{"formula": "cubic KOsO3", "sg": "Fd-3m, no. 227", "xc": "DFT-r2SCAN", "theoretical density [g/cm^3]": 6.63, "cohesive energy [eV/atom]": 4.92}
{"formula": "BaPd2Sn", "sg": "P63/mmc", "xc": "DFT-r2SCAN", "theoretical density [g/cm^3]": 7.48, "decomposition energy ΔEd (compound minus competing phases) [meV atom⁻¹]": 25, "cohesive energy [eV/atom]": 4.11, "electronic density of states at the Fermi level N(EF) [per eV per atom]": 0.58}
{"formula": "orthorhombic YIrSi", "sg": "Pnma, no. 62", "xc": "DFT-r2SCAN", "theoretical density [g/cm^3]": 9.56, "decomposition energy ΔEd (compound minus competing phases) [meV atom⁻¹]": -27, "cohesive energy [eV/atom]": 6.45, "electronic density of states at the Fermi level N(EF) [per eV per atom]": 0.33}
{"formula": "Y2SiCl2", "sg": "P63mc", "xc": "r²SCAN+rVV10", "theoretical density [g/cm^3]": 3.52, "decomposition energy ΔEd (compound minus competing phases) [meV atom⁻¹]": -16, "cohesive energy [eV/atom]": 5.09}
{"formula": "cubic CoB", "sg": "P213, no. 198", "xc": "DFT-r2SCAN", "theoretical density [g/cm^3]": 7.43, "decomposition energy ΔEd (compound minus competing phases) [meV atom⁻¹]": 282, "cohesive energy [eV/atom]": 5.46, "electronic density of states at the Fermi level N(EF) [per eV per atom]": 0.43, "experiment": "CoB (Pnma): density = 7.25 g/cm³ (single crystal, 291 K, specific gravity)"}
{"formula": "monoclinic Li3Ag9Au4Te8", "sg": "C2, no. 5", "xc": "r²SCAN+rVV10", "theoretical density [g/cm^3]": 8.40, "decomposition energy ΔEd (compound minus competing phases) [meV atom⁻¹]": 15, "cohesive energy [eV/atom]": 3.13}
{"formula": "2H-BaMnO3", "sg": "P63/mmc, no. 194", "xc": "DFT-r2SCAN", "theoretical density [g/cm^3]": 5.810, "average nearest-neighbour interatomic distance [angstrom]": 2.095, "unit-cell edge length a [angstrom]": 5.702, "c-axis lattice parameter [angstrom]": 4.877, "mean Mn–neighbor distance (6 nearest neighbors) [angstrom]": 1.905, "experiment": "a = 5.694, c = 4.806 Å (hexagonal); BaMnO3 (β, hexagonal, P63/mmc): density = 6.07 g/cm³ (pycnometry)"}
{"formula": "orthorhombic Mo2Ir", "sg": "Cmcm, no. 63", "xc": "r²SCAN+rVV10", "theoretical density [g/cm^3]": 14.13, "cohesive energy [eV/atom]": 6.59, "electronic density of states at the Fermi level N(EF) [per eV per atom]": 0.81}
{"formula": "trigonal TlBiSe2", "sg": "P3m1, no. 156", "xc": "r²SCAN+rVV10", "theoretical density [g/cm^3]": 8.01, "decomposition energy ΔEd (compound minus competing phases) [meV atom⁻¹]": 8, "cohesive energy [eV/atom]": 3.07}
{"formula": "monoclinic Nb6C5", "sg": "C2/m", "xc": "DFT-r2SCAN", "theoretical density [g/cm^3]": 7.63, "decomposition energy ΔEd (compound minus competing phases) [meV atom⁻¹]": -65, "cohesive energy [eV/atom]": 7.67, "electronic density of states at the Fermi level N(EF) [per eV per atom]": 0.36}
{"formula": "matlockite-type CaHBr", "xc": "r²SCAN+rVV10", "theoretical density [g/cm^3]": 3.47, "decomposition energy ΔEd (compound minus competing phases) [meV atom⁻¹]": -41, "cohesive energy [eV/atom]": 3.56, "experiment": "density = 3.38 g/cm³ (PbClF type, 298 K)"}
{"formula": "hexagonal ordered Mg1.5Hg0.5Tl", "sg": "P63/mmc, no. 194", "xc": "DFT-r2SCAN", "theoretical density [g/cm^3]": 8.01, "decomposition energy ΔEd (compound minus competing phases) [meV atom⁻¹]": 43, "cohesive energy [eV/atom]": 1.71, "electronic density of states at the Fermi level N(EF) [per eV per atom]": 0.32}
{"formula": "orthorhombic BaIrIn2", "sg": "Cmcm, no. 63", "xc": "DFT-r2SCAN", "theoretical density [g/cm^3]": 8.81, "decomposition energy ΔEd (compound minus competing phases) [meV atom⁻¹]": -12, "cohesive energy [eV/atom]": 3.99, "electronic density of states at the Fermi level N(EF) [per eV per atom]": 0.48}
{"formula": "tetragonal NpCl4", "sg": "I41/amd, no. 141", "xc": "r²SCAN+rVV10", "theoretical density [g/cm^3]": 4.92, "decomposition energy ΔEd (compound minus competing phases) [meV atom⁻¹]": -67, "cohesive energy [eV/atom]": 4.21, "experiment": "density = 4.92 g/cm³ (ThCl4 type, body-centred tetragonal, X-ray density, X-ray diffraction)"}
{"formula": "orthorhombic TaOI2", "sg": "Pmmn, no. 59", "xc": "r²SCAN+rVV10", "theoretical density [g/cm^3]": 6.97, "decomposition energy ΔEd (compound minus competing phases) [meV atom⁻¹]": -15, "cohesive energy [eV/atom]": 5.00}
{"formula": "orthorhombic Ca2CuO3", "sg": "Cmcm, no. 63", "xc": "DFT-r2SCAN", "theoretical density [g/cm^3]": 4.07, "decomposition energy ΔEd (compound minus competing phases) [meV atom⁻¹]": 46, "cohesive energy [eV/atom]": 5.14, "experiment": "Ca2CuO3 (Immm): density = 4.28 g/cm³ (single crystal, directly measured density)"}
{"formula": "marokite (CaMn2O4)", "xc": "r²SCAN+U", "theoretical density [g/cm^3]": 4.64, "decomposition energy ΔEd (compound minus competing phases) [meV atom⁻¹]": -47, "experiment": "density = 4.64 g/cm³ (marokite, single crystal)"}
{"formula": "orthorhombic PtI4", "sg": "Fdd2, no. 43", "xc": "r²SCAN+rVV10", "theoretical density [g/cm^3]": 6.97, "decomposition energy ΔEd (compound minus competing phases) [meV atom⁻¹]": 118, "cohesive energy [eV/atom]": 2.44, "electronic density of states at the Fermi level N(EF) [per eV per atom]": 0.78, "experiment": "PtI4 (phase not stated): density = 6.064 g/cm³ (298 K), cohesive energy = 2.22 eV per atom (heats of formation)"}
{"formula": "Rb3Li5GeO6", "sg": "Cccm", "xc": "DFT-r2SCAN", "theoretical density [g/cm^3]": 3.74, "decomposition energy ΔEd (compound minus competing phases) [meV atom⁻¹]": 48, "cohesive energy [eV/atom]": 3.94}
{"formula": "OsOCl4", "sg": "I4", "xc": "DFT-PBE", "theoretical density [g/cm^3]": 2.82, "cohesive energy [eV/atom]": 3.46}
{"formula": "orthorhombic Ta3ReB4", "sg": "Immm, no. 71", "xc": "DFT-PBE", "theoretical density [g/cm^3]": 13.58, "decomposition energy ΔEd (compound minus competing phases) [meV atom⁻¹]": 191, "cohesive energy [eV/atom]": 7.67, "electronic density of states at the Fermi level N(EF) [per eV per atom]": 0.31}
{"formula": "monoclinic Au2ZrBr6", "sg": "C2/m, no. 12", "xc": "r²SCAN+rVV10", "theoretical density [g/cm^3]": 5.94, "decomposition energy ΔEd (compound minus competing phases) [meV atom⁻¹]": 76, "cohesive energy [eV/atom]": 3.35}
{"formula": "spinel CuRh2Se4", "xc": "DFT-r2SCAN", "theoretical density [g/cm^3]": 7.11, "decomposition energy ΔEd (compound minus competing phases) [meV atom⁻¹]": -40, "cohesive energy [eV/atom]": 4.04, "electronic density of states at the Fermi level N(EF) [per eV per atom]": 0.75}
{"formula": "orthorhombic Ba3Cr3N8", "sg": "Cmm2, no. 35", "xc": "DFT-r2SCAN", "theoretical density [g/cm^3]": 4.81, "decomposition energy ΔEd (compound minus competing phases) [meV atom⁻¹]": 201, "cohesive energy [eV/atom]": 4.59}